Calculated properties

intermetallic UNi₄In (F4̄3m, #216) was studied in HSE06, where its density of states within about 0.2 eV of the Fermi level equals 0.477 states/eV per atom, its spin polarisation near the Fermi level equals -7.15 % and its largest spin moment on one atom equals 1.870 μB.